* ordered Hf₀.₅Zr₀.₅GeO₄ [P422, tetragonal]: PBEsol+U volume of the unit cell 123.0 Å³, number of atoms in the cell 12
* RbTaSe₃ [Cmc2₁, orthorhombic]: r2SCAN+rVV10 unit-cell volume 567.4 Å³, number of formula units Z 4
* RuSi₂P₂ [Cc, monoclinic]: r²SCAN unit cell volume 320.0 Å³, number of atoms in the cell 20
* In₂Ga₃P₃Bi₂ [R3m, rhombohedral]: HSE volume of the unit cell (hexagonal axes) 806.4 Å³, number of formula units Z 3
* Ta₂NbOs₃Rh₆ [C2/m, monoclinic]: GGA-PBEsol cell volume V (Z = 2) 345.0 Å³
* Hf₄Ta₄TeSe₃ [I4mm, tetragonal]: rVV10 unit cell volume 520.0 Å³, number of formula units Z 2, volume per atom 21.67 Å³
* Pb4MgS2Se3 [R-3m]: GGA-PBEsol cell volume (hexagonal axes, Z = 3) 771.1 Å³
* V3TaNb2C6 [P-6]: GGA-PBE volume of the unit cell (Z = 1) 137.2 Å³
* ZnHg₃Te₄ [Amm2, orthorhombic]: r²SCAN cell volume V 568.1 Å³, number of formula units Z 2
* rock-salt baria [Fm3̄m, cubic]: SevenNet-0 (machine-learned potential) unit-cell volume (Z = 4) 176.2 Å³
* Sn₂ZnO₃ [C2/m, monoclinic]: r²SCAN unit cell volume 389.5 Å³, number of formula units Z 4
* Rb₅PSe₄F₂ [Amm2, orthorhombic]: r2SCAN+rVV10 cell volume V (Z = 2) 786.5 Å³
* ZrNiP [P6₃/mmc, hexagonal]: r²SCAN volume of the unit cell (6 atoms) 88.32 Å³, volume per atom 14.72 Å³
* NbFeBe₄ [F4̄3m, cubic]: r²SCAN volume of the conventional unit cell 238.3 Å³, number of atoms in the cell 24
* niobium(III) nitride [Fm3̄m, cubic]: HSE unit cell volume (8 atoms) 83.98 Å³
* ordered Cd₀.₇₅Hg₀.₂₅S [P4̄3m, cubic]: r²SCAN unit-cell volume (8 atoms) 204.4 Å³
* TiSiC2 [P63mc]: GGA-PBEsol unit cell volume 92.96 Å³, number of formula units Z 2, volume per atom 11.62 Å³
* CsScTiO4 [P21/m]: r2SCAN+rVV10 cell volume (14 atoms) 229.5 Å³
* Ti2Ag [P63/mmc]: DFT-LDA (remark: doubtful) cell volume V 96.45 Å³, number of atoms in the cell 6
* rhombohedral lithium metaniobate [R3c, rhombohedral]: HSE volume of the conventional unit cell (hexagonal axes, 30 atoms) 315.9 Å³
* Bi₂O(SeO₃)(SeO₄) [P1̄, triclinic]: HSE06+D3 cell volume 352.6 Å³, number of formula units Z 2
* BaSbO₃ [R3̄, rhombohedral]: GGA-PBEsol volume of the unit cell (hexagonal axes) 452.8 Å³, number of formula units Z 6
* BaB₂Se₄ [I4/m, tetragonal]: r²SCAN unit cell volume 337.0 Å³, number of atoms in the cell 14
* AlB2-type tantalum diboride: PET-OMat-S (machine-learned potential) unit cell volume (3 atoms) 27.65 Å³